formula, space group, theory, result
Fe3OF5, "P21, No. 4", r2SCAN+U, electron density-of-states effective mass 42 m₀; electron effective density of states (Nc) at 300 K 6.8e+21 cm^-3; CB1–CB2 separation within the CBM spin channel 0.00 eV; effective hole mass for density of states calculations 30 m₀; valence-band effective DOS at 300 K 4.1e+21 cm^-3; energy offset ΔE to the next same-spin valence band 0.00 eV
alpha-quartz BeF2, -, r2SCAN, electron density-of-states effective mass 0.65 m₀; electron effective density of states (Nc) at 300 K 1.3e+19 cm^-3; CB1–CB2 separation 4.24 eV; hole effective mass 12 m₀; effective hole mass for density of states calculations 22 m₀; valence-band effective DOS at 300 K 2.6e+21 cm^-3
Tl4Mg3SnF12, "Im-3m, No. 229", r2SCAN, electron density-of-states effective mass 0.79 m₀; electron effective density of states (Nc) at 300 K 1.8e+19 cm^-3; CB1–CB2 separation 0.00 eV; hole effective mass 19 m₀; effective hole mass for density of states calculations 26 m₀; valence-band effective DOS at 300 K 3.3e+21 cm^-3
La2CuInSe4, Cmcm, r2SCAN+rVV10, electron density-of-states effective mass 1.8 m₀; electron effective density of states (Nc) at 300 K 6.2e+19 cm^-3; CB1–CB2 separation 0.00 eV; hole effective mass 1.0 m₀; effective hole mass for density of states calculations 1.0 m₀; valence-band effective DOS at 300 K 2.7e+19 cm^-3
LiSc2SbO6, "R3, No. 146", r2SCAN, electron density-of-states effective mass 0.79 m₀; electron effective density of states (Nc) at 300 K 1.8e+19 cm^-3; CB1–CB2 separation 1.26 eV; hole effective mass 9.3 m₀; effective hole mass for density of states calculations 23 m₀; valence-band effective DOS at 300 K 2.7e+21 cm^-3
KMg2FeAlSi3O12, "P1, No. 1", r2SCAN+U, electron density-of-states effective mass 11 m₀; electron effective density of states (Nc) at 300 K 9.5e+20 cm^-3; CB1–CB2 separation within the CBM spin channel 0.89 eV; hole effective mass 4.5 m₀; effective hole mass for density of states calculations 11 m₀; valence-band effective DOS at 300 K 8.9e+20 cm^-3
TlUWO6, "Imma, No. 74", r2SCAN+U, electron density-of-states effective mass 2.8 m₀; electron effective density of states (Nc) at 300 K 1.2e+20 cm^-3; CB1–CB2 separation within the CBM spin channel 0.00 eV; effective hole mass for density of states calculations 29 m₀; valence-band effective DOS at 300 K 4e+21 cm^-3; energy offset ΔE to the next same-spin valence band 0.00 eV
Sn2IF3, "C2221, No. 20", r2SCAN, electron density-of-states effective mass 0.58 m₀; electron effective density of states (Nc) at 300 K 1.1e+19 cm^-3; CB1–CB2 separation 0.13 eV; hole effective mass 0.82 m₀; effective hole mass for density of states calculations 0.87 m₀; valence-band effective DOS at 300 K 2e+19 cm^-3
ordered Na0.5Li0.5Br, "I-42d, No. 122", r2SCAN+rVV10, electron density-of-states effective mass 0.40 m₀; electron effective density of states (Nc) at 300 K 6.4e+18 cm^-3; CB1–CB2 separation 1.22 eV; hole effective mass 3.1 m₀; effective hole mass for density of states calculations 3.9 m₀; valence-band effective DOS at 300 K 1.9e+20 cm^-3
KFe(SO4)2·H2O, "P21/m, No. 11", r2SCAN+U, electron density-of-states effective mass 36 m₀; electron effective density of states (Nc) at 300 K 5.5e+21 cm^-3; CB1–CB2 separation within the CBM spin channel 0.01 eV; hole effective mass 23 m₀; effective hole mass for density of states calculations 13 m₀; valence-band effective DOS at 300 K 1.2e+21 cm^-3
RbCaPbF7, Cmcm, r2SCAN, electron density-of-states effective mass 0.92 m₀; electron effective density of states (Nc) at 300 K 2.2e+19 cm^-3; CB1–CB2 separation 0.26 eV; hole effective mass 16 m₀; effective hole mass for density of states calculations 18 m₀; valence-band effective DOS at 300 K 1.9e+21 cm^-3
ZnCoO(PO4), "P-1, No. 2", r2SCAN+U, electron density-of-states effective mass 11 m₀; electron effective density of states (Nc) at 300 K 8.9e+20 cm^-3; CB1–CB2 separation within the CBM spin channel 0.00 eV; hole effective mass 1.8 m₀; effective hole mass for density of states calculations 2.7 m₀; valence-band effective DOS at 300 K 1.1e+20 cm^-3
Al2Se3, "I41md, No. 109", r2SCAN+rVV10, electron density-of-states effective mass 0.35 m₀; electron effective density of states (Nc) at 300 K 5.2e+18 cm^-3; CB1–CB2 separation 0.56 eV; hole effective mass 1.0 m₀; effective hole mass for density of states calculations 2.5 m₀; valence-band effective DOS at 300 K 1e+20 cm^-3
C6H8N2O6, P-1, r2SCAN+rVV10, electron density-of-states effective mass 3.6 m₀; electron effective density of states (Nc) at 300 K 1.7e+20 cm^-3; CB1–CB2 separation 0.12 eV; hole effective mass 27 m₀; effective hole mass for density of states calculations 22 m₀; valence-band effective DOS at 300 K 2.5e+21 cm^-3
Lu2GeO5, C2/c, r2SCAN, electron density-of-states effective mass 0.42 m₀; electron effective density of states (Nc) at 300 K 6.8e+18 cm^-3; CB1–CB2 separation 1.59 eV; hole effective mass 4.2 m₀; effective hole mass for density of states calculations 11 m₀; valence-band effective DOS at 300 K 8.7e+20 cm^-3
Rb2YNpS4, P2/m, r2SCAN+rVV10, electron density-of-states effective mass 1.3 m₀; electron effective density of states (Nc) at 300 K 3.6e+19 cm^-3; CB1–CB2 separation within the CBM spin channel 0.00 eV; hole effective mass 8.0 m₀; effective hole mass for density of states calculations 9.2 m₀; valence-band effective DOS at 300 K 7e+20 cm^-3
PbCo3(P2O7)2, "P21/c, No. 14", r2SCAN+U, electron density-of-states effective mass 26 m₀; electron effective density of states (Nc) at 300 K 3.3e+21 cm^-3; CB1–CB2 separation within the CBM spin channel 0.00 eV; hole effective mass 20 m₀; effective hole mass for density of states calculations 12 m₀; valence-band effective DOS at 300 K 1e+21 cm^-3
ordered GaAl2O5, "Pnnm, No. 58", r2SCAN, electron density-of-states effective mass 2.1 m₀; electron effective density of states (Nc) at 300 K 7.5e+19 cm^-3; CB1–CB2 separation 0.00 eV; hole effective mass 6.2 m₀; effective hole mass for density of states calculations 5.9 m₀; valence-band effective DOS at 300 K 3.6e+20 cm^-3
AgFeF4, "Pmna, No. 53", r2SCAN+U, electron density-of-states effective mass 23 m₀; electron effective density of states (Nc) at 300 K 2.9e+21 cm^-3; CB1–CB2 separation within the CBM spin channel 0.07 eV; hole effective mass 4.4 m₀; effective hole mass for density of states calculations 4.7 m₀; valence-band effective DOS at 300 K 2.6e+20 cm^-3
ordered Rb0.5K1.5AgAs, "Pm, No. 6", r2SCAN+rVV10, electron density-of-states effective mass 0.50 m₀; electron effective density of states (Nc) at 300 K 8.9e+18 cm^-3; CB1–CB2 separation 0.17 eV; hole effective mass 3.5 m₀; effective hole mass for density of states calculations 4.2 m₀; valence-band effective DOS at 300 K 2.2e+20 cm^-3
Cs3La3PuO8, "R-3m, No. 166", r2SCAN, electron density-of-states effective mass 5.2 m₀; electron effective density of states (Nc) at 300 K 2.9e+20 cm^-3; CB1–CB2 separation within the CBM spin channel 0.07 eV; energy distance to the bottom of the conduction band of opposite spin 0.55 eV; hole effective mass 7.0 m₀; effective hole mass for density of states calculations 4.6 m₀
Sr6Si2NCl, "Fm-3m, No. 225", r2SCAN+rVV10, electron density-of-states effective mass 0.34 m₀; electron effective density of states (Nc) at 300 K 4.9e+18 cm^-3; CB1–CB2 separation 0.00 eV; hole effective mass 0.11 m₀; effective hole mass for density of states calculations 0.32 m₀; valence-band effective DOS at 300 K 4.5e+18 cm^-3
Rb2SrSn2Te4, "C2/m, No. 12", r2SCAN+rVV10, electron density-of-states effective mass 0.47 m₀; electron effective density of states (Nc) at 300 K 8e+18 cm^-3; CB1–CB2 separation 0.71 eV; hole effective mass 0.58 m₀; effective hole mass for density of states calculations 2.3 m₀; valence-band effective DOS at 300 K 8.7e+19 cm^-3
NaIrF6, C2/m, r2SCAN, electron density-of-states effective mass 20 m₀; electron effective density of states (Nc) at 300 K 2.2e+21 cm^-3; CB1–CB2 separation within the CBM spin channel 0.00 eV; effective hole mass for density of states calculations 25 m₀; valence-band effective DOS at 300 K 3.1e+21 cm^-3; energy offset ΔE to the next same-spin valence band 0.00 eV
CdH2Se2O8, "P21/c, No. 14", r2SCAN, electron density-of-states effective mass 0.50 m₀; electron effective density of states (Nc) at 300 K 8.9e+18 cm^-3; CB1–CB2 separation 0.98 eV; hole effective mass 9.1 m₀; effective hole mass for density of states calculations 11 m₀; valence-band effective DOS at 300 K 9.1e+20 cm^-3
Ba2SrNp3N8, "R3m, No. 160", r2SCAN, electron density-of-states effective mass 4.0 m₀; electron effective density of states (Nc) at 300 K 2e+20 cm^-3; CB1–CB2 separation within the CBM spin channel 0.00 eV; energy distance to the bottom of the conduction band of opposite spin 0.16 eV; hole effective mass 11 m₀; effective hole mass for density of states calculations 14 m₀
ordered RuAs0.5P1.5, "Pm, No. 6", r2SCAN, electron density-of-states effective mass 1.4 m₀; electron effective density of states (Nc) at 300 K 3.9e+19 cm^-3; CB1–CB2 separation 0.30 eV; hole effective mass 0.32 m₀; effective hole mass for density of states calculations 0.52 m₀; valence-band effective DOS at 300 K 9.4e+18 cm^-3
K2SeBr2Cl4, I4/mmm, r2SCAN+rVV10, electron density-of-states effective mass 1.1 m₀; electron effective density of states (Nc) at 300 K 3.1e+19 cm^-3; CB1–CB2 separation 1.21 eV; hole effective mass 1.4 m₀; effective hole mass for density of states calculations 1.8 m₀; valence-band effective DOS at 300 K 6e+19 cm^-3
BaPrAlSe4, "P21/m, No. 11", r2SCAN+rVV10, electron density-of-states effective mass 0.59 m₀; electron effective density of states (Nc) at 300 K 1.1e+19 cm^-3; CB1–CB2 separation 1.09 eV; hole effective mass 0.65 m₀; effective hole mass for density of states calculations 1.4 m₀; valence-band effective DOS at 300 K 4e+19 cm^-3
LaGdZr2O7, "Imma, No. 74", r2SCAN, electron density-of-states effective mass 0.93 m₀; electron effective density of states (Nc) at 300 K 2.2e+19 cm^-3; CB1–CB2 separation within the CBM spin channel 0.33 eV; hole effective mass 2.0 m₀; effective hole mass for density of states calculations 4.7 m₀; valence-band effective DOS at 300 K 2.6e+20 cm^-3
Mg3Si6P8, "P4332, No. 212", r2SCAN, electron density-of-states effective mass 5.4 m₀; electron effective density of states (Nc) at 300 K 3.2e+20 cm^-3; CB1–CB2 separation 0.00 eV; hole effective mass 5.3 m₀; effective hole mass for density of states calculations 7.8 m₀; valence-band effective DOS at 300 K 5.4e+20 cm^-3
MgHfMoO6, P42nm, r2SCAN, electron density-of-states effective mass 6.0 m₀; electron effective density of states (Nc) at 300 K 3.7e+20 cm^-3; CB1–CB2 separation 0.04 eV; hole effective mass 2.1 m₀; effective hole mass for density of states calculations 2.2 m₀; valence-band effective DOS at 300 K 7.9e+19 cm^-3